Calculated properties

[r2SCAN+rVV10] C13H14Br2Ti in C2/c: distance to the next valence band = 0.05 eV
[r2SCAN] trigonal KAgSeO4 in P31c, trigonal: distance to the next valence band = 0.00 eV
[r2SCAN] monoclinic Nb2Ru2SbAs in Pm, monoclinic: distance to the next valence band = 0.00 eV
[r2SCAN+rVV10] C8H8Br4 in P21/c: distance to the next valence band = 0.05 eV
[r2SCAN+rVV10] trigonal Y3TeI7 in P3m1, trigonal: distance to the next valence band = 0.04 eV
[r2SCAN] orthorhombic Na3MoO4F in Pnma, orthorhombic: distance to the next valence band = 0.00 eV
[r2SCAN] tetragonal Na2LiBe2F7 in P-42_1m, tetragonal: distance to the next valence band = 0.00 eV
[r2SCAN] triclinic Li2SrHgF8 in P-1, triclinic: distance to the next valence band = 0.22 eV
[r2SCAN] triclinic Rb4SnO4 in P-1, triclinic: distance to the next valence band = 0.00 eV
[r2SCAN+rVV10] orthorhombic PbSn3Te4 in Cmmm, orthorhombic: distance to the next valence band = 0.28 eV
[r2SCAN+rVV10] orthorhombic C3H4N2S in Pbca, orthorhombic: distance to the next valence band = 0.00 eV
[r2SCAN] orthorhombic BiGaO3 in Pmc2_1, orthorhombic: distance to the next valence band = 0.60 eV